First-principles data

Q: What does r2SCAN give for lanthanum iodide [P6<sub>3</sub>/m, No. 176]?
A: The unit cell volume (8 atoms) is 328.6 Å³.

Q: What does MACE-MPA-0 (machine-learned potential) give for AuSbO2 [R-3m]?
A: The cell volume V (hexagonal axes) is 212.2 Å³, the number of formula units Z is 3 and the volume per atom is 17.68 Å³.

Q: What does PBE give for FePd<sub>3</sub> [Pmmn, No. 59]?
A: The unit cell volume (Z = 2) is 117.4 Å³.

Task: estimate the PBEsol result for MoTiNb<sub>2</sub> [P4/mmm, No. 123].
Answer: unit cell volume (Z = 1) 66.25 Å³ and volume per atom 16.56 Å³

Q: What does MS1 give for Mg<sub>4</sub>P<sub>6</sub>Sb<sub>12</sub>S [I-43m, No. 217]?
A: The volume of the conventional unit cell is 1484 Å³, the number of atoms in the cell is 46 and the volume per atom is 32.25 Å³.

Task: estimate the SevenNet-l3i5 (machine-learned potential) result for ordered Mg<sub>0.5</sub>Cd<sub>0.5</sub>O [R-3m, No. 166].
Answer: cell volume (hexagonal axes, 12 atoms) 139.2 Å³ and volume per atom 11.60 Å³

Task: estimate the PBEsol result for Zn<sub>3</sub>HgS<sub>2</sub>Te<sub>2</sub> [R3m, No. 160].
Answer: volume of the conventional unit cell (hexagonal axes) 595.5 Å³ and number of formula units Z 3

Q: What does r2SCAN+rVV10 give for SrPt4Bi12 [Im-3]?
A: The cell volume V (Z = 2) is 979.5 Å³ and the volume per atom is 28.81 Å³.

Q: What does PET-MAD-S 1.6 (machine-learned potential) give for Pb<sub>7</sub>S<sub>2</sub>Se<sub>5</sub> [Immm, No. 71]?
A: The cell volume is 805.6 Å³, the number of formula units Z is 2 and the volume per atom is 28.77 Å³.

Q: What does LDA give for BiAs<sub>3</sub>S<sub>2</sub>Te<sub>4</sub> [R3m, No. 160]?
A: The unit-cell volume (hexagonal axes, Z = 3) is 750.7 Å³ and the volume per atom is 25.02 Å³.

Task: estimate the r2SCAN result for CdTlAsTe<sub>3</sub> [R3m, No. 160].
Answer: unit-cell volume (hexagonal axes) 587.9 Å³ and number of atoms in the cell 18

Task: estimate the r2SCAN result for PdB<sub>3</sub> [P-6m2, No. 187].
Answer: unit cell volume 34.69 Å³, number of formula units Z 1 and volume per atom 8.673 Å³

Task: estimate the PET-OMat-S (machine-learned potential) result for Cr2Se3 [P-31c].
Answer: cell volume V (20 atoms) 412.7 Å³ and volume per atom 20.63 Å³

Task: estimate the PBEsol result for Al<sub>3</sub>AuIn<sub>3</sub>Ge<sub>2</sub> [P-62m, No. 189].
Answer: unit-cell volume (9 atoms) 177.7 Å³

Task: estimate the r2SCAN+rVV10 result for HgAg<sub>2</sub>SiSe<sub>3</sub>S [Pmn2<sub>1</sub>, No. 31].
Answer: volume of the unit cell 389.9 Å³ and number of atoms in the cell 16

Q: What does PBEsol give for Ag<sub>3</sub>YSb<sub>2</sub> [P-3m1, No. 164]?
A: The unit-cell volume (6 atoms) is 129.6 Å³.

Task: estimate the r2SCAN result for ZnOs<sub>2</sub>W [Fm-3m, No. 225].
Answer: volume of the conventional unit cell 229.8 Å³ and number of atoms in the cell 16

Task: estimate the PBEsol result for Ga<sub>2</sub>Sc<sub>6</sub>O [Fm-3m, No. 225].
Answer: unit cell volume (36 atoms) 648.7 Å³

Q: What does PET-OMat-S (machine-learned potential) give for SrBaGe [F-43m, No. 216]?
A: The unit cell volume (Z = 4) is 491.6 Å³.

Q: What does PET-MAD-S 1.6+D3(BJ) (machine-learned potential) give for CuAu-ordered GaInSb<sub>2</sub>?
A: The volume of the unit cell is 125.5 Å³ and the number of formula units Z is 1.

Task: estimate the r2SCAN result for ZrRe<sub>3</sub>S<sub>4</sub>Te<sub>4</sub> [R3m, No. 160].
Answer: unit cell volume (hexagonal axes) 841.6 Å³ and number of formula units Z 3

Task: estimate the r2SCAN result for Fe2Pt3Al [P4/mmm].
Answer: volume of the unit cell 84.18 Å³ and number of formula units Z 1

Q: What does MACE-MPA-0 (machine-learned potential) give for fluorite titanium dioxide [Fm-3m, No. 225]?
A: The volume of the unit cell is 112.8 Å³, the number of formula units Z is 4 and the volume per atom is 9.397 Å³.

Q: What does r2SCAN give for Sc5TiN6 [C2/m]?
A: The unit cell volume (24 atoms) is 263.3 Å³.

Q: What does PET-OMat-S (machine-learned potential) give for cadmium tin phosphide [P3m1, No. 156]?
A: The unit cell volume (4 atoms) is 106.4 Å³ and the volume per atom is 26.59 Å³.

Task: estimate the HSE06 result for WAu3 [P63/mmc].
Answer: cell volume V (Z = 2) 135.3 Å³

Q: What does LAK give for Sn<sub>2</sub>LaNaO<sub>6</sub> [P4/mmm, No. 123]?
A: The cell volume V (10 atoms) is 134.7 Å³.

Q: What does r2SCAN give for Sn<sub>3</sub>Co<sub>2</sub> [P6<sub>3</sub>/mmc, No. 194]?
A: The cell volume (Z = 2) is 183.3 Å³.

Task: estimate the MS-PBEl result for Cu<sub>3</sub>La<sub>3</sub>Sb<sub>4</sub> [I-43d, No. 220].
Answer: unit cell volume 945.3 Å³ and number of atoms in the cell 40

Q: What does CHGNet 0.3.0 (machine-learned potential) give for half-Heusler BiNiHo?
A: The cell volume V (Z = 4) is 271.1 Å³.

Q: What does PBEsol give for Ga<sub>6</sub>PAs<sub>4</sub>Sb [P3m1, No. 156]?
A: The unit cell volume is 278.0 Å³ and the number of atoms in the cell is 12.

Task: estimate the r2SCAN result for Dy<sub>3</sub>Te<sub>2</sub>S<sub>3</sub> [C2/m, No. 12].
Answer: unit cell volume (Z = 4) 910.7 Å³